Calculated properties

Ag2AuTlTiSe4 (P-42m), on the lattice of Ag2AuTlTiS4 by HSE06 => computed lowest direct bandgap 2.584 eV